{"compound": "Ba4P2O", "space_group": "#64", "method": "HSE06 with spin–orbit coupling", "intrinsic a-axis conductivity per unit relaxation time (σa/τ) at T = 900 K [×10¹⁸ per Ω m s]": 0.00056, "σb/τ (undoped, 900 K) [×10¹⁸ per Ω m s]": 0.00018, "σc/τ (undoped, 900 K) [×10¹⁸ per Ω m s]": 0.00058}
{"compound": "TaSiAs", "space_group": "#129", "method": "r²SCAN with spin–orbit coupling", "remark": "The undoped crystal's own electrons and holes change the coefficient by 10 μV/K or more up to 10²¹ per cm³ at 300 K, up to 10²¹ at 600 K and up to 10²¹ at 900 K, and the second set's often at heavier doping and lower temperature too. Those values hang on the overlap, and on giving electrons and holes the same relaxation time. r2SCAN can close a real gap. HSE06 gives these bands no gap", "intrinsic a-axis conductivity per unit relaxation time (σa/τ) at T = 300 K [×10¹⁸ per Ω m s]": 96, "intrinsic a-axis conductivity per unit relaxation time (σa/τ) at T = 600 K [×10¹⁸ per Ω m s]": 110, "intrinsic a-axis conductivity per unit relaxation time (σa/τ) at T = 900 K [×10¹⁸ per Ω m s]": 120, "σc/τ (undoped, 300 K) [×10¹⁸ per Ω m s]": 110, "σc/τ (undoped, 600 K) [×10¹⁸ per Ω m s]": 120, "σc/τ (undoped, 900 K) [×10¹⁸ per Ω m s]": 120}
{"compound": "Ca3In2As4", "space_group": "Pnnm", "method": "r²SCAN with spin–orbit coupling", "remark": "The undoped crystal's own electrons and holes change the coefficient by 10 μV/K or more up to 10¹⁸ per cm³ at 900 K, and the second set's often at heavier doping and lower temperature too. Those values hang on the gap, and on giving electrons and holes the same relaxation time. r2SCAN usually makes a gap too narrow. HSE06 gives these bands a gap of 0.82 eV", "intrinsic conductivity per unit relaxation time (σ/τ) at T = 300 K [×10¹⁸ per Ω m s]": 3.2e-06, "intrinsic conductivity per unit relaxation time (σ/τ) at T = 600 K [×10¹⁸ per Ω m s]": 0.0041, "intrinsic conductivity per unit relaxation time (σ/τ) at T = 900 K [×10¹⁸ per Ω m s]": 0.062}
{"compound": "CaBi2O5", "space_group": "Cmcm", "method": "HSE06 with spin–orbit coupling", "intrinsic conductivity per unit relaxation time (σ/τ) at T = 300 K [×10¹⁸ per Ω m s]": 220, "intrinsic conductivity per unit relaxation time (σ/τ) at T = 600 K [×10¹⁸ per Ω m s]": 220, "intrinsic conductivity per unit relaxation time (σ/τ) at T = 900 K [×10¹⁸ per Ω m s]": 220}
{"compound": "Ag2ZnSnTe2S2", "space_group": "#42", "method": "HSE06 with spin–orbit coupling", "σc/τ (undoped, 300 K) [×10¹⁸ per Ω m s]": 0.0099, "σc/τ (undoped, 600 K) [×10¹⁸ per Ω m s]": 0.28, "σc/τ (undoped, 900 K) [×10¹⁸ per Ω m s]": 0.96}
{"compound": "Ga2Te3", "space_group": "#44", "method": "r²SCAN with spin–orbit coupling", "remark": "The undoped crystal's own electrons and holes change the coefficient by 10 μV/K or more up to 10¹⁸ per cm³ at 600 K and up to 10¹⁹ at 900 K, and the second set's often at heavier doping and lower temperature too. Those values, of which some even have their sign reversed, hang on the gap, and on giving electrons and holes the same relaxation time. r2SCAN usually makes a gap too narrow. HSE06 gives these bands a gap of 0.92 eV", "intrinsic a-axis conductivity per unit relaxation time (σa/τ) at T = 300 K [×10¹⁸ per Ω m s]": 0.00020, "intrinsic a-axis conductivity per unit relaxation time (σa/τ) at T = 600 K [×10¹⁸ per Ω m s]": 0.11, "intrinsic a-axis conductivity per unit relaxation time (σa/τ) at T = 900 K [×10¹⁸ per Ω m s]": 1.1, "σb/τ (undoped, 300 K) [×10¹⁸ per Ω m s]": 2.9e-05, "σb/τ (undoped, 600 K) [×10¹⁸ per Ω m s]": 0.018, "σb/τ (undoped, 900 K) [×10¹⁸ per Ω m s]": 0.22}
{"compound": "YGaI", "space_group": "#164", "method": "r²SCAN with spin–orbit coupling", "remark": "The undoped crystal's own electrons and holes change the coefficient by 10 μV/K or more up to 10²¹ per cm³ at 300 K, up to 10²¹ at 600 K and up to 10²¹ at 900 K, and the second set's often at heavier doping and lower temperature too. Those values, of which some even have their sign reversed, hang on the overlap, and on giving electrons and holes the same relaxation time. r2SCAN can close a real gap. HSE06 gives these bands no gap", "intrinsic a-axis conductivity per unit relaxation time (σa/τ) at T = 300 K [×10¹⁸ per Ω m s]": 43, "intrinsic a-axis conductivity per unit relaxation time (σa/τ) at T = 600 K [×10¹⁸ per Ω m s]": 48, "intrinsic a-axis conductivity per unit relaxation time (σa/τ) at T = 900 K [×10¹⁸ per Ω m s]": 54, "σc/τ (undoped, 300 K) [×10¹⁸ per Ω m s]": 10, "σc/τ (undoped, 600 K) [×10¹⁸ per Ω m s]": 8.3, "σc/τ (undoped, 900 K) [×10¹⁸ per Ω m s]": 6.8}
{"compound": "ScInSe2", "space_group": "#166", "method": "HSE06 with spin–orbit coupling", "intrinsic conductivity per unit relaxation time (σ/τ) at T = 300 K [×10¹⁸ per Ω m s]": 0.00040, "intrinsic conductivity per unit relaxation time (σ/τ) at T = 600 K [×10¹⁸ per Ω m s]": 0.083, "intrinsic conductivity per unit relaxation time (σ/τ) at T = 900 K [×10¹⁸ per Ω m s]": 0.64}
{"compound": "Ag2GaAlTe4", "space_group": "#82", "method": "r²SCAN with spin–orbit coupling", "intrinsic conductivity per unit relaxation time (σ/τ) at T = 600 K [×10¹⁸ per Ω m s]": 9.4e-05, "intrinsic conductivity per unit relaxation time (σ/τ) at T = 900 K [×10¹⁸ per Ω m s]": 0.0057}
{"compound": "Mg3Si9B36C", "space_group": "#160", "method": "HSE06 with spin–orbit coupling", "intrinsic conductivity per unit relaxation time (σ/τ) at T = 900 K [×10¹⁸ per Ω m s]": 0.00051}
{"compound": "BaSi", "space_group": "#63", "method": "HSE06 with spin–orbit coupling", "intrinsic a-axis conductivity per unit relaxation time (σa/τ) at T = 300 K [×10¹⁸ per Ω m s]": 38, "intrinsic a-axis conductivity per unit relaxation time (σa/τ) at T = 600 K [×10¹⁸ per Ω m s]": 41, "intrinsic a-axis conductivity per unit relaxation time (σa/τ) at T = 900 K [×10¹⁸ per Ω m s]": 45, "σb/τ (undoped, 300 K) [×10¹⁸ per Ω m s]": 25, "σb/τ (undoped, 600 K) [×10¹⁸ per Ω m s]": 25, "σb/τ (undoped, 900 K) [×10¹⁸ per Ω m s]": 27}
{"compound": "Be2Sn2As3P", "space_group": "#5", "method": "HSE06 with spin–orbit coupling", "ratio of electrical conductivity to relaxation time along the highest-conductivity axis at 600 K without doping [×10¹⁸ per Ω m s]": 2.8e-05, "ratio of electrical conductivity to relaxation time along the highest-conductivity axis at 900 K without doping [×10¹⁸ per Ω m s]": 0.0035, "undoped electrical conductivity over relaxation time along the second principal axis at 600 K [×10¹⁸ per Ω m s]": 2.6e-05, "undoped electrical conductivity over relaxation time along the second principal axis at 900 K [×10¹⁸ per Ω m s]": 0.0033, "undoped conductivity-to-relaxation-time ratio in the third most conductive principal direction at 600 K [×10¹⁸ per Ω m s]": 1e-05, "undoped conductivity-to-relaxation-time ratio in the third most conductive principal direction at 900 K [×10¹⁸ per Ω m s]": 0.0014}
{"compound": "CsLuCdTe3", "space_group": "Cmcm", "method": "HSE06 with spin–orbit coupling", "intrinsic a-axis conductivity per unit relaxation time (σa/τ) at T = 900 K [×10¹⁸ per Ω m s]": 8.1e-05, "σb/τ (undoped, 900 K) [×10¹⁸ per Ω m s]": 3.4e-06, "σc/τ (undoped, 900 K) [×10¹⁸ per Ω m s]": 3e-05}
{"compound": "Rh2Se3", "space_group": "#60", "method": "r²SCAN with spin–orbit coupling", "remark": "The undoped crystal's own electrons and holes change the coefficient by 10 μV/K or more up to 10²⁰ per cm³ at 300 K, up to 10²⁰ at 600 K and up to 10²¹ at 900 K, and the second set's often at heavier doping and lower temperature too. Those values, of which some even have their sign reversed, hang on the overlap, and on giving electrons and holes the same relaxation time. r2SCAN can close a real gap. HSE06 gives these bands a gap of 0.20 eV", "σc/τ (undoped, 300 K) [×10¹⁸ per Ω m s]": 9.9, "σc/τ (undoped, 600 K) [×10¹⁸ per Ω m s]": 14, "σc/τ (undoped, 900 K) [×10¹⁸ per Ω m s]": 19}
{"compound": "Rb2Te5", "space_group": "#12", "method": "r²SCAN with spin–orbit coupling", "remark": "The undoped crystal's own electrons and holes change the coefficient by 10 μV/K or more up to 10¹⁸ per cm³ at 600 K and up to 10¹⁹ at 900 K, and the second set's often at heavier doping and lower temperature too. Those values, of which some even have their sign reversed, hang on the gap, and on giving electrons and holes the same relaxation time. r2SCAN usually makes a gap too narrow. HSE06 gives these bands a gap of 0.76 eV", "ratio of electrical conductivity to relaxation time along the highest-conductivity axis at 300 K without doping [×10¹⁸ per Ω m s]": 0.0010, "ratio of electrical conductivity to relaxation time along the highest-conductivity axis at 600 K without doping [×10¹⁸ per Ω m s]": 0.24, "ratio of electrical conductivity to relaxation time along the highest-conductivity axis at 900 K without doping [×10¹⁸ per Ω m s]": 2.2, "undoped electrical conductivity over relaxation time along the second principal axis at 300 K [×10¹⁸ per Ω m s]": 0.00038, "undoped electrical conductivity over relaxation time along the second principal axis at 600 K [×10¹⁸ per Ω m s]": 0.079, "undoped electrical conductivity over relaxation time along the second principal axis at 900 K [×10¹⁸ per Ω m s]": 0.52}
{"compound": "SrCaZnSbP", "space_group": "#36", "method": "HSE06 with spin–orbit coupling", "intrinsic conductivity per unit relaxation time (σ/τ) at T = 300 K [×10¹⁸ per Ω m s]": 1.4e-05, "intrinsic conductivity per unit relaxation time (σ/τ) at T = 600 K [×10¹⁸ per Ω m s]": 0.013, "intrinsic conductivity per unit relaxation time (σ/τ) at T = 900 K [×10¹⁸ per Ω m s]": 0.16}
{"compound": "GaAl4Sb5", "space_group": "#44", "method": "r²SCAN with spin–orbit coupling", "remark": "The undoped crystal's own electrons and holes change the coefficient by 10 μV/K or more up to 10¹⁸ per cm³ at 900 K, and the second set's often at heavier doping and lower temperature too. Those values hang on the gap, and on giving electrons and holes the same relaxation time. r2SCAN usually makes a gap too narrow. HSE06 gives these bands a gap of 1.38 eV", "intrinsic conductivity per unit relaxation time (σ/τ) at T = 600 K [×10¹⁸ per Ω m s]": 0.00016, "intrinsic conductivity per unit relaxation time (σ/τ) at T = 900 K [×10¹⁸ per Ω m s]": 0.011}
{"compound": "Ag2CdSiTe4", "space_group": "#121", "method": "r²SCAN with spin–orbit coupling", "remark": "The undoped crystal's own electrons and holes change the coefficient by 10 μV/K or more up to 10¹⁸ per cm³ at 600 K and up to 10¹⁹ at 900 K, and the second set's often at heavier doping and lower temperature too. Those values, of which some even have their sign reversed, hang on the gap, and on giving electrons and holes the same relaxation time. r2SCAN usually makes a gap too narrow. HSE06 gives these bands a gap of 0.90 eV", "intrinsic conductivity per unit relaxation time (σ/τ) at T = 300 K [×10¹⁸ per Ω m s]": 4.6e-05, "intrinsic conductivity per unit relaxation time (σ/τ) at T = 600 K [×10¹⁸ per Ω m s]": 0.018, "intrinsic conductivity per unit relaxation time (σ/τ) at T = 900 K [×10¹⁸ per Ω m s]": 0.18}
{"compound": "Y4MgSe7", "space_group": "#8", "method": "r²SCAN with spin–orbit coupling", "remark": "The undoped crystal's own electrons and holes change the coefficient by 10 μV/K or more up to 10¹⁸ per cm³ at 900 K, and the second set's often at heavier doping and lower temperature too. Those values hang on the gap, and on giving electrons and holes the same relaxation time. r2SCAN usually makes a gap too narrow. HSE06 gives these bands a gap of 1.31 eV", "intrinsic conductivity per unit relaxation time (σ/τ) at T = 600 K [×10¹⁸ per Ω m s]": 0.00040, "intrinsic conductivity per unit relaxation time (σ/τ) at T = 900 K [×10¹⁸ per Ω m s]": 0.015}
{"compound": "Sr3Mo2N6", "space_group": "#44", "method": "r²SCAN with spin–orbit coupling", "remark": "The undoped crystal's own electrons and holes change the coefficient by 10 μV/K or more up to 10¹⁸ per cm³ at 900 K, and the second set's often at heavier doping and lower temperature too. Those values hang on the gap, and on giving electrons and holes the same relaxation time. r2SCAN usually makes a gap too narrow. HSE06 gives these bands a gap of 2.00 eV", "intrinsic a-axis conductivity per unit relaxation time (σa/τ) at T = 900 K [×10¹⁸ per Ω m s]": 0.0050, "σb/τ (undoped, 900 K) [×10¹⁸ per Ω m s]": 7.1e-05, "σc/τ (undoped, 900 K) [×10¹⁸ per Ω m s]": 0.0016}
{"compound": "Y3PO3", "space_group": "#12", "method": "r²SCAN with spin–orbit coupling", "ratio of electrical conductivity to relaxation time along the highest-conductivity axis at 900 K without doping [×10¹⁸ per Ω m s]": 0.0023, "undoped electrical conductivity over relaxation time along the second principal axis at 900 K [×10¹⁸ per Ω m s]": 0.00018, "undoped conductivity-to-relaxation-time ratio in the third most conductive principal direction at 900 K [×10¹⁸ per Ω m s]": 7.2e-05}
{"compound": "LaTe3", "space_group": "Cmcm", "method": "r²SCAN with spin–orbit coupling", "remark": "The undoped crystal's own electrons and holes change the coefficient by 10 μV/K or more up to 10²¹ per cm³ at 300 K, up to 10²¹ at 600 K and up to 10²¹ at 900 K, and the second set's often at heavier doping and lower temperature too. Those values, of which some even have their sign reversed, hang on the overlap, and on giving electrons and holes the same relaxation time. r2SCAN can close a real gap. HSE06 gives these bands no gap", "intrinsic a-axis conductivity per unit relaxation time (σa/τ) at T = 300 K [×10¹⁸ per Ω m s]": 990, "intrinsic a-axis conductivity per unit relaxation time (σa/τ) at T = 600 K [×10¹⁸ per Ω m s]": 990, "intrinsic a-axis conductivity per unit relaxation time (σa/τ) at T = 900 K [×10¹⁸ per Ω m s]": 990, "σb/τ (undoped, 300 K) [×10¹⁸ per Ω m s]": 3.5, "σb/τ (undoped, 600 K) [×10¹⁸ per Ω m s]": 3.7, "σb/τ (undoped, 900 K) [×10¹⁸ per Ω m s]": 4.3}
{"compound": "Bi2Ge3S6", "space_group": "#160", "method": "HSE06 with spin–orbit coupling", "intrinsic a-axis conductivity per unit relaxation time (σa/τ) at T = 300 K [×10¹⁸ per Ω m s]": 56, "intrinsic a-axis conductivity per unit relaxation time (σa/τ) at T = 600 K [×10¹⁸ per Ω m s]": 54, "intrinsic a-axis conductivity per unit relaxation time (σa/τ) at T = 900 K [×10¹⁸ per Ω m s]": 52}
{"compound": "Cu2HgSnTe2S2", "space_group": "#5", "method": "r²SCAN with spin–orbit coupling", "remark": "The undoped crystal's own electrons and holes change the coefficient by 10 μV/K or more up to 10¹⁹ per cm³ at 300 K, up to 10²⁰ at 600 K and up to 10²⁰ at 900 K, and the second set's often at heavier doping and lower temperature too. Those values, of which some even have their sign reversed, hang on the gap, and on giving electrons and holes the same relaxation time. r2SCAN usually makes a gap too narrow. HSE06 gives these bands a gap of 0.51 eV", "ratio of electrical conductivity to relaxation time along the highest-conductivity axis at 300 K without doping [×10¹⁸ per Ω m s]": 0.44, "ratio of electrical conductivity to relaxation time along the highest-conductivity axis at 600 K without doping [×10¹⁸ per Ω m s]": 1.7, "ratio of electrical conductivity to relaxation time along the highest-conductivity axis at 900 K without doping [×10¹⁸ per Ω m s]": 4.2, "undoped electrical conductivity over relaxation time along the second principal axis at 300 K [×10¹⁸ per Ω m s]": 0.42, "undoped electrical conductivity over relaxation time along the second principal axis at 600 K [×10¹⁸ per Ω m s]": 1.6, "undoped electrical conductivity over relaxation time along the second principal axis at 900 K [×10¹⁸ per Ω m s]": 4.1}
{"compound": "CsAg3Se2", "space_group": "#12", "method": "r²SCAN with spin–orbit coupling", "remark": "The undoped crystal's own electrons and holes change the coefficient by 10 μV/K or more up to 10¹⁸ per cm³ at 600 K and up to 10¹⁹ at 900 K, and the second set's often at heavier doping and lower temperature too. Those values, of which some even have their sign reversed, hang on the gap, and on giving electrons and holes the same relaxation time. r2SCAN usually makes a gap too narrow. HSE06 gives these bands a gap of 0.94 eV", "undoped conductivity-to-relaxation-time ratio in the third most conductive principal direction at 300 K [×10¹⁸ per Ω m s]": 0.00011, "undoped conductivity-to-relaxation-time ratio in the third most conductive principal direction at 600 K [×10¹⁸ per Ω m s]": 0.035, "undoped conductivity-to-relaxation-time ratio in the third most conductive principal direction at 900 K [×10¹⁸ per Ω m s]": 0.30}
{"compound": "Bi2S3", "space_group": "#166", "method": "r²SCAN with spin–orbit coupling", "remark": "The undoped crystal's own electrons and holes change the coefficient by 10 μV/K or more up to 10¹⁹ per cm³ at 600 K and up to 10²⁰ at 900 K, and the second set's often at heavier doping and lower temperature too. Those values, of which some even have their sign reversed, hang on the gap, and on giving electrons and holes the same relaxation time. r2SCAN usually makes a gap too narrow. HSE06 gives these bands a gap of 0.61 eV", "intrinsic a-axis conductivity per unit relaxation time (σa/τ) at T = 300 K [×10¹⁸ per Ω m s]": 0.00088, "intrinsic a-axis conductivity per unit relaxation time (σa/τ) at T = 600 K [×10¹⁸ per Ω m s]": 0.14, "intrinsic a-axis conductivity per unit relaxation time (σa/τ) at T = 900 K [×10¹⁸ per Ω m s]": 1.0, "σc/τ (undoped, 300 K) [×10¹⁸ per Ω m s]": 0.00022, "σc/τ (undoped, 600 K) [×10¹⁸ per Ω m s]": 0.033, "σc/τ (undoped, 900 K) [×10¹⁸ per Ω m s]": 0.24}
{"compound": "SrYAgS3", "space_group": "C2/m", "method": "r²SCAN with spin–orbit coupling", "intrinsic conductivity per unit relaxation time (σ/τ) at T = 600 K [×10¹⁸ per Ω m s]": 5.8e-05, "intrinsic conductivity per unit relaxation time (σ/τ) at T = 900 K [×10¹⁸ per Ω m s]": 0.0044}
{"compound": "AgIn(SeO4)2", "space_group": "#12", "method": "r²SCAN with spin–orbit coupling", "remark": "The undoped crystal's own electrons and holes change the coefficient by 10 μV/K or more up to 10¹⁸ per cm³ at 900 K, and the second set's often at heavier doping and lower temperature too. Those values hang on the gap, and on giving electrons and holes the same relaxation time. r2SCAN usually makes a gap too narrow. HSE06 gives these bands a gap of 2.76 eV; The holes are so heavy that they may hop rather than move in bands, which the calculation assumes", "intrinsic conductivity per unit relaxation time (σ/τ) at T = 900 K [×10¹⁸ per Ω m s]": 0.0022}
{"compound": "Sb2OSeS", "space_group": "#12", "method": "HSE06 with spin–orbit coupling", "ratio of electrical conductivity to relaxation time along the highest-conductivity axis at 900 K without doping [×10¹⁸ per Ω m s]": 0.0022, "undoped electrical conductivity over relaxation time along the second principal axis at 900 K [×10¹⁸ per Ω m s]": 0.00031, "undoped conductivity-to-relaxation-time ratio in the third most conductive principal direction at 900 K [×10¹⁸ per Ω m s]": 0.00022}
{"compound": "Ba5Hf4S13", "space_group": "#139", "method": "HSE06 with spin–orbit coupling", "intrinsic conductivity per unit relaxation time (σ/τ) at T = 900 K [×10¹⁸ per Ω m s]": 0.0027}
{"compound": "Ga8As7P", "space_group": "#216", "method": "HSE06 with spin–orbit coupling", "intrinsic conductivity per unit relaxation time (σ/τ) at T = 900 K [×10¹⁸ per Ω m s]": 0.00071}
{"compound": "In2GaAlTe4", "space_group": "#5", "method": "r²SCAN with spin–orbit coupling", "remark": "The undoped crystal's own electrons and holes change the coefficient by 10 μV/K or more up to 10¹⁹ per cm³ at 600 K and up to 10²⁰ at 900 K, and the second set's often at heavier doping and lower temperature too. Those values, of which some even have their sign reversed, hang on the gap, and on giving electrons and holes the same relaxation time. r2SCAN usually makes a gap too narrow. HSE06 gives these bands a gap of 0.70 eV", "ratio of electrical conductivity to relaxation time along the highest-conductivity axis at 300 K without doping [×10¹⁸ per Ω m s]": 0.0010, "ratio of electrical conductivity to relaxation time along the highest-conductivity axis at 600 K without doping [×10¹⁸ per Ω m s]": 0.34, "ratio of electrical conductivity to relaxation time along the highest-conductivity axis at 900 K without doping [×10¹⁸ per Ω m s]": 2.9, "undoped electrical conductivity over relaxation time along the second principal axis at 300 K [×10¹⁸ per Ω m s]": 0.00028, "undoped electrical conductivity over relaxation time along the second principal axis at 600 K [×10¹⁸ per Ω m s]": 0.079, "undoped electrical conductivity over relaxation time along the second principal axis at 900 K [×10¹⁸ per Ω m s]": 0.65}